Computed values

Within HSE06 + SOC, CdxMg1−xSe (x = 0.9375)/InAs, coherently strained to (110)-oriented InAs is found to have a hole barrier from the first layer into the second of -0.891 eV, a calculated first layer's gap of 1.501 eV and a calculated second layer's gap of 0.300 eV.
The (10-10) surface plane of C40 CrSi2 in P6222 (half a layer of Cr termination above 2 Si) was studied in r2SCAN, where its surface energy equals 2.55 J/m2.
Within r²SCAN+rVV10 with HSE06 band edges, trigonal Ge2Sb2Te5(0001)/orthorhombic NaAlF4(010) is found to have a valence offset (film less substrate) of 5.30 eV and a conduction offset (film less substrate) of -3.66 eV.
GeInS3 in R-3 was studied in HSE06, where its net magnetic moment equals 0.00 μB/atom.